SnSi7 (P-4m2) was studied in HSE06 hybrid DFT, where its computed band-gap energy equals 0.9 eV. Within HISS, YTlTe2 (R-3m) is found to have a computed band-gap energy of 1.3 eV.